DFT results

Formula  Symmetry  Case  Theory  Remark  Result
Cd3HgS4  P-43m  -  r2SCAN+rVV10  -  isochoric heat capacity (50 K) 75.2 J/(mol K); isochoric heat capacity (100 K) 123.2 J/(mol K); isochoric heat capacity (200 K) 171.2 J/(mol K); isochoric heat capacity (298 K) 185.6 J/(mol K); isochoric heat capacity (600 K) 196.0 J/(mol K); isochoric heat capacity (1000 K) 198.4 J/(mol K)
non-crystalline titanium niobium bismuth silicon oxide (Ti0.58Nb0.23Bi0.14Si0.05O2.045)  -  -  r2SCAN+rVV10  a learned potential made the glass  vibrational entropy at 300 K 2.29 k_B per atom; zero-point energy 72.2 meV/atom
GaZnTi2  P4/mmm  -  PBEsol+DMFT at 600 K with a fixed double counting  -  magnetic ions' share of the states at the poorer edge of the gap by DMFT, taken as 0 if there is no gap or a wide band sets it 0.00 %; electronic heat capacity coefficient by DMFT 13.44 mJ/(mol K²)
GaIn3Pd12  P4/mmm  -  r2SCAN  -  energy above hull 39 meV/atom; cohesive energy 4.17 eV/atom; states at Fermi level 0.73 per eV per atom; unenhanced Sommerfeld coefficient 27.5 mJ/(mol K²); density 11.21 g/cm³
Ti3CrC4  R-3m  -  PBEsol+DMFT  -  electronic heat capacity coefficient γ 6.528 mJ/(mol K²)
VCu3Te2S2  Cmm2  -  r2SCAN  -  isochoric heat capacity (50 K) 57.6 J/(mol K); isochoric heat capacity (100 K) 116.8 J/(mol K); isochoric heat capacity (200 K) 167.2 J/(mol K); isochoric heat capacity (298 K) 183.2 J/(mol K); isochoric heat capacity (600 K) 195.2 J/(mol K); isochoric heat capacity (1000 K) 197.6 J/(mol K)
Mn3B4  Immm  -  r2SCAN  -  isochoric heat capacity (50 K) 4.9 J/(mol K); isochoric heat capacity (100 K) 32.2 J/(mol K); isochoric heat capacity (200 K) 84.7 J/(mol K); isochoric heat capacity (298 K) 117.6 J/(mol K); isochoric heat capacity (600 K) 155.4 J/(mol K); isochoric heat capacity (1000 K) 167.3 J/(mol K)
CoCsS2  Immm  biaxially strained by -0.75% in the (100) plane  PBEsol+DMFT  -  electronic heat capacity coefficient γ 20.324 mJ/(mol K²)
Mg4CsP3  P4/mmm  element: Mg  r2SCAN, harmonic  -  ratio of the lowest phonon gap's upper edge to its lower (1 if there is no gap) by r2SCAN 1; zero-point energy by r2SCAN 40.2 meV per atom; vibrational entropy at 298 K by r2SCAN 236.8 J/(mol K); mean frequency of Mg's vibrations by r2SCAN 243 cm⁻¹; mean force constant of Mg by r2SCAN 96 N/m; root-mean-square displacement of Mg along one axis at 0 K by r2SCAN 0.0591 Å
Bi9Ti8  P4/nmm  -  r2SCAN  -  energy above hull 0.0 meV/atom; cohesive energy 3.64 eV/atom; states at Fermi level 0.54 per eV per atom; unenhanced Sommerfeld coefficient 21.8 mJ/(mol K²); density 9.55 g/cm³; formation energy with spin-orbit coupling -0.192 eV/atom
MnNi5Sb  P4/mmm  -  r2SCAN  -  energy above hull 98 meV/atom; cohesive energy 4.24 eV/atom; states at Fermi level 0.63 per eV per atom; unenhanced Sommerfeld coefficient 10.36 mJ/(mol K²); density 8.54 g/cm³; formation energy with spin-orbit coupling -0.090 eV/atom
cubic trisodium antimonide (Na3Sb)  Fm-3m  -  r2SCAN+rVV10  -  isochoric heat capacity (50 K) 44.0 J/(mol K); isochoric heat capacity (100 K) 76.0 J/(mol K); isochoric heat capacity (200 K) 92.4 J/(mol K); isochoric heat capacity (298 K) 96.4 J/(mol K); isochoric heat capacity (600 K) 98.8 J/(mol K); isochoric heat capacity (1000 K) 99.6 J/(mol K)